DFT results

Hg5Se4Te (space group I-4m2) by Stillinger-Weber (force field) => unit-cell volume 584.0 Å³, number of formula units Z 2